Calculated properties

YCoAl5 in P4/mmm; r²SCAN; λ_dip (reflectance) 580 nm; minimum reflectance of the dip 47 %
CaIrSiN in P4/nmm; r²SCAN; λ_dip (reflectance) 450 nm; minimum reflectance of the dip 24 %
PdAuO2 in P63/mmc; r²SCAN; λ_dip (reflectance) 700 nm; minimum reflectance of the dip 24 %
Sc6FeAs2 in P-62m; r²SCAN; λ_dip (reflectance) 460 nm; minimum reflectance of the dip 34 %
ZrAg2Zn3 in P4/mmm; r²SCAN; λ_dip (reflectance) 440 nm; minimum reflectance of the dip 41 %
VFe6Al in P4/mmm; r²SCAN; λ_dip (reflectance) 620 nm; minimum reflectance of the dip 53 %
CaAg3Ga2 in P6/mmm; r²SCAN; λ_dip (reflectance) 580 nm; minimum reflectance of the dip 63 %
Hf2Ni4ZnIn in P-3m1; r²SCAN; λ_dip (reflectance) 520 nm; minimum reflectance of the dip 40 %
MgPt4Zn2Ge in P4/mmm; r²SCAN; λ_dip (reflectance) 400 nm; minimum reflectance of the dip 45 %
Fe4CoGa2 in R-3m; r²SCAN; λ_dip (reflectance) 400 nm; minimum reflectance of the dip 43 %
V2CrMn3 in P4/mmm; r²SCAN; λ_dip (reflectance) 510 nm; minimum reflectance of the dip 43 %
CaTiIr2Ge in I-4m2; r²SCAN; λ_dip (reflectance) 670 nm; minimum reflectance of the dip 39 %
Cu2InSnSe4 in I-42m; r²SCAN+rVV10; λ_dip (reflectance) 680 nm; minimum reflectance of the dip 22 %
Mn3Ru4Al in Pmmm; r²SCAN; λ_dip (reflectance) 520 nm; minimum reflectance of the dip 55 %
Ba2CaPt4In3 in P-4m2; r²SCAN; λ_dip (reflectance) 440 nm; minimum reflectance of the dip 36 %
Ca2Ni2Au in Immm; r²SCAN; λ_dip (reflectance) 630 nm; minimum reflectance of the dip 50 %
Sc2Rh3Sn in P-3m1; r²SCAN; λ_dip (reflectance) 460 nm; minimum reflectance of the dip 34 %
ordered ZrPtCuIn0.5Al0.5 in P-4m2; r²SCAN; λ_dip (reflectance) 410 nm; minimum reflectance of the dip 41 %
Ti2CuB2 in Cmmm; r²SCAN; λ_dip (reflectance) 440 nm; minimum reflectance of the dip 41 %
ZrTa3Nb4 in P4/mmm; r²SCAN; λ_dip (reflectance) 540 nm; minimum reflectance of the dip 43 %
RhCu2Sn4 in R-3m; r²SCAN; λ_dip (reflectance) 560 nm; minimum reflectance of the dip 59 %
AuInSn in Pnma; r²SCAN; λ_dip (reflectance) 420 nm; minimum reflectance of the dip 66 %
ScRuIrGa in F-43m; r²SCAN; λ_dip (reflectance) 460 nm; minimum reflectance of the dip 34 %
Ba2PtAuAl4 in Amm2; r²SCAN; λ_dip (reflectance) 400 nm; minimum reflectance of the dip 36 %